Simulation summary

Crystal & Space group & Method & Remark & Result \\
\hline
K$_2$SbO$_6$P & Pnma & r²SCAN & without LO-TO splitting & highest Γ-point phonon frequency 1212 cm-1 \\
Ga$_6$Zn$_2$Cu & R3 & r²SCAN & - & Cu 3d partial density of states at the Fermi level per eV per Cu atom 0.074; Zn 3d partial density of states at the Fermi level per eV per Zn atom 0.010; Ga 4s partial density of states at the Fermi level per eV per Ga atom 0.064; Ga 4p partial density of states at the Fermi level per eV per Ga atom 0.32 \\
Freon 12 & Fdd2 & r2SCAN+rVV10 & - & second-order elastic constant C$_{44}$ 5.5 GPa; second-order elastic constant C$_{55}$ 3.8 GPa; second-order elastic constant C$_{66}$ 3.3 GPa \\
Co$_2$GdBaO$_5$ & P4/mmm & r²SCAN & - & paramagnetic Curie temperature θ$_p$ -25 K \\